{"formula": "KCuC2", "sg": "P42/mmc", "xc": "r2SCAN", "formation energy from the elements [eV/atom]": 0.23}